{"compound": "Ni3Se4O10Cl2", "space_group": "#12", "system": "for T = 300 K", "method": "r2SCAN+U", "lattice thermal conductivity within one 100 nm grain (b) [W/(m K)]": 1.2, "lattice thermal conductivity within one 100 nm grain (c) [W/(m K)]": 1.1}
{"compound": "Cs2KFeF6", "space_group": "#225", "method": "r2SCAN", "share of the positive part of the expansion at 300 K that modes with a negative Grüneisen parameter cancel, by r2SCAN [%]": 0.00}
{"compound": "Ca6AgZn5", "space_group": "#65", "method": "r2SCAN", "elastic constant (C11) [GPa]": 74.2, "elastic constant (C12) [GPa]": 12.7, "elastic constant (C13) [GPa]": 25.9, "elastic constant (C22) [GPa]": 74.8, "elastic constant (C23) [GPa]": 25.0, "elastic constant (C33) [GPa]": 61.7}
{"compound": "K3ScS3", "space_group": "#12", "method": "r2SCAN+rVV10", "electron mass (at 5° from a) [m_e]": 0.94, "electron mass (at 5° from the normal to the ab plane) [m_e]": 6.0, "electron mass (along b) [m_e]": 19}
{"compound": "Rb4YbI6", "space_group": "#167", "method": "r2SCAN+rVV10", "bulk over shear modulus": 1.70, "longitudinal sound speed [km/s]": 2.33, "transverse sound speed [km/s]": 1.34, "mean sound speed [km/s]": 1.49, "Debye temperature [K]": 125, "minimum lattice thermal conductivity [W/(m K)]": 0.22}
{"compound": "film of tetragonal YSi2(001) on cubic TmAu(100)", "method": "r2SCAN+rVV10", "work of separation [J/m²]": 2.85, "shortest distance across [Å]": 2.71, "contact potential [eV]": 0.81}
{"compound": "(0001) BaLaZn2Ge2 surface", "space_group": "#164", "system": "terminated by half a plane of Ba over ZnGe", "method": "r2SCAN", "work function [eV]": 2.03}
{"compound": "TiNi2Zn", "space_group": "#123", "method": "LDA", "volume [Å³ per atom]": 11.9}
{"compound": "AuIr on top of a-HfO2", "method": "r2SCAN with HSE06 band edges", "remark": "a learned potential made the glass; doubtful", "hole barrier [eV]": 3.163}
{"compound": "Sr3AsP2", "space_group": "P-62m", "method": "diffusion Monte Carlo on cohesion (with LDA's fixed nodes)", "cohesive energy by diffusion Monte Carlo [eV per atom]": 3.62}
{"compound": "Mo0.5W0.5Te2 on HfS2", "method": "HSE06 with r2SCAN's spin-orbit shift", "remark": "unreliable, as it has next to no gap", "calculated lower sheet's gap [eV]": 2.01, "calculated upper sheet's gap [eV]": 1.29}
{"compound": "Ba2NpAmO6", "space_group": "Fm-3m", "method": "r2SCAN", "calculated band gap [eV]": 0.34}
{"compound": "Cr3Mn4", "space_group": "#139", "method": "PBEsol", "calculated band gap [eV]": 0.00}
{"compound": "In4NP2Sb", "space_group": "Pmm2", "method": "HSE06", "calculated band gap [eV]": 0.00}
{"compound": "Zr5NbN6", "space_group": "#12", "method": "r2SCAN", "volume [Å³ per atom]": 11.8}
{"compound": "Pt2FeSi", "space_group": "#69", "method": "PBEsol", "net moment [μB per atom]": 0.59}